DFT results

We ran r2SCAN meta-GGA on Ca4MgSe3F4 in No. 166 and found that its ρ is 3.67 g/cm3, its ΔE vs. competing phases is 92 meV atom⁻¹ and its energy of cohesion is 4.85 eV/atom.